Computed values

the Y-Pd compound YPd in Cmcm, #63 was studied in PBEsol, where its wavenumber of the lowest-lying optical phonon at the Brillouin zone centre (negative if imaginary) equals 93.87 cm^-1.

Ge1 Nb1 Se1 in P4/nmm, #129 was studied in r2SCAN, where its width of the spectral range with hyperbolic behavior equals 0.12 eV, its chroma equals 4, its lightness index L* equals 71, its a* (+ red, − green) equals -3, its CIELAB b* equals -2 and its smallest principal plasma frequency ħω_p equals 1.24 eV.

Within r2SCAN+D3(BJ), C₁₀H₄Sb₂S₂ in P2₁/c, #14 is found to have a mass per unit volume of 2.675 g/cm3, a nearest-neighbor distance averaged over all atoms of 1.339 Å, an a-axis length of 3.488 Å, a unit cell dimension b of 9.074 Å, a c-axis length of 17.16 Å and a β (conventional cell) of 99.15 deg.

MoO₃ (molybdenum oxide) in Pc, #7 (at 300 K) was studied in r2SCAN, where its median mean free path (MFP) of heat-conducting phonons equals 9.8 nm, its median group velocity of heat-carrying phonons equals 2.9 km s⁻¹ and its median τ of heat-carrying phonons equals 3.3 ps.

In₃O₅ (indium oxide) in Cmcm, #63 was studied in r2SCAN, where its computed smallest direct gap equals 1.10 eV.

Within r2SCAN, Sr₂LaTaN₄ (strontium lanthanum tantalum nitride) in Pmn2₁, #31 is found to have a K/G of 5.42, a longitudinal sound velocity v_L of 4.26 km s⁻¹, a sound velocity v_T (shear mode) of 1.64 km s⁻¹, a Debye sound velocity v_D of 1.86 km s⁻¹, a Debye temperature of 205 K and a lower limit of lattice thermal conductivity of 0.58 W m⁻¹ K⁻¹.

The (10-10) facet of Dy-Ag-Pb compound DyAgPb in P6₃mc, #186 (half a plane of Dy termination above AgPb) was studied in r2SCAN, where its surface relaxation Δz of the outer Dy atoms (relative to the slab center, outward positive) equals -0.59 Å.

Pb(111) on C-ended W₂C(110) was studied in r2SCAN+rVV10, where its interfacial work of separation equals 1.48 J m-2, its work of adhesion (capped at twice the metal surface energy) equals 0.931 J m-2, its equilibrium contact angle equals 0 deg and its vertical distance across the interface equals 2.28 Å.

the Ba-Sr-Ir compound Ba₆Sr₃Ir in Cmcm, #63 was studied in r2SCAN, where its formation energy from the elements equals -0.10 eV/atom.

Within r2SCAN, Y₂Rh₂Ir₃B₄ (yttrium rhodium iridium boride) in Fmmm, #69 is found to have a σ_abs/V for a small spherical nanoparticle in water at λ = 400–700 nm of 14 μm²/μm³ and a σ_abs/V for a small spherical nanoparticle in water at λ = 700–1350 nm of 3.8 μm²/μm³.

Within HSE06, YBi₇Ti₆O₂₄ (yttrium bismuth titanium oxide) in P1, #1 is found to have a computed smallest direct gap of 3.94 eV, a bandgap calculated with spin–orbit coupling (SOC) of 3.25 eV and a computed lowest direct bandgap including spin-orbit interaction of 3.54 eV.

Cd2 Cl2 F5 K3 in I4/mmm, #139 was studied in r2SCAN, where its electron eff. mass (ab plane) equals 0.52 m_e and its electron effective mass along c equals 0.51 m_e.

Lu1 Na1 P2 Se6 in P-31c, #163 was studied in r2SCAN+rVV10, where its E above hull equals 0.0 meV per atom, its atomization energy per atom equals 3.76 eV/atom and its mass per unit volume equals 4.71 g/cm3.

Within r2SCAN, the Cu-Au-Ga compound Cu₃Au₃Ga₂ in Fmmm, #69 is found to have a V/N of 14.7 Å^3/atom.

P-3m1 MgBr2(0001) on I4/m Ga2Te5(121), fit 2 was studied in r2SCAN+rVV10, where its interfacial work of separation equals 0.187 J m-2, its d_min (film–substrate) equals 3.69 Å and its potential step due to the interface dipole equals -0.109 eV.

MgZn2Sb2 in P-3m1 was studied in r2SCAN, where its total magnetic moment per atom equals 0.00 μB/atom.

delafossite CoPdO₂ in R-3m, #166 was studied in r2SCAN+U, where its total magnetic moment per atom equals 0.00 μB/atom.

ZrWNb₂N₄ (zirconium tungsten niobium nitride) in P3m1, #156 was studied in MACE-MPA-0 (machine-learned potential), where its wavenumber of the lowest-lying optical phonon at the Brillouin zone centre (negative if imaginary) equals 80.24 cm^-1.

the Ru-Rh compound Ru₃Rh in P6₃/mmc, #194 was studied in r2SCAN, where its a-axis length equals 5.410 Å, its c-axis length equals 4.269 Å, its mass per unit volume equals 12.46 g/cm3 and its nearest-neighbor distance averaged over all atoms equals 2.644 Å.

Within HSE06, the (010) surface of GaAl4Sb5 in Imm2 (ending in AlSb over AlSb and GaSb, from the bulk band edges) is found to have a surface ionization potential of 5.12 eV.

Ba₃BiRu₂O₉ (barium bismuth ruthenium oxide) in P-3m1, #164 was studied in r2SCAN, where its average Ba Bader charge equals 1.59 e, its average Bi Bader charge equals 2.03 e, its average Ru Bader charge equals 1.94 e and its average O Bader charge equals -1.19 e.

the Cu-Ni-Al compound Cu₂NiAl in Pmmn, #59 was studied in r2SCAN, where its Ni NQCC (absolute value) equals 7.54 MHz, its maximum nickel nuclear quadrupole resonance (NQR) frequency equals 4.19 MHz, its main component V_zz of the EFG tensor at Al equals 0.43 ×10²¹ V/m², its (V_xx − V_yy)/V_zz at the Al site equals 0.27, its Al NQCC (absolute value) equals 1.53 MHz and its maximum aluminum nuclear quadrupole resonance (NQR) frequency equals 0.453 MHz.

Within r2SCAN, BaPdF₆ (barium palladium fluoride) in R-3, #148 is found to have an E above hull of 55 meV per atom, an atomization energy per atom of 3.99 eV/atom and a mass per unit volume of 4.73 g/cm3.

PbInMoF6 in P-31c was studied in HSE06, where its magnitude of the largest Mo magnetic moment within atomic spheres equals 1.76 μ_B.